* BiCd2O6Sb (space group R3, rhombohedral): r2SCAN volume per atom 14 Å³ per atom
* AsGa6N5 (space group P31m, trigonal): PET-MAD-S 1.6 (machine-learned potential) heat of formation -0.5 eV atom⁻¹
* Hf3ScSi4 (space group Pm, monoclinic): Meep, on r2SCAN ER of the wire-grid polarizer (WGP) at 248 nm 33.9 dB, optical transmission through the wire-grid polarizer (WGP) at 248 nm 45 %
* AsIn3Se6 (space group P-1, triclinic), V_As center: r2SCAN+rVV10 with HSE06 band edges (+1/-1) thermodynamic transition level above the valence band edge 0.72 eV, (+1/-1) thermodynamic transition level below the conduction band edge 0.69 eV, (-1/-3) thermodynamic transition level above the valence band edge 0.85 eV, (-1/-3) thermodynamic transition level below the conduction band edge 0.56 eV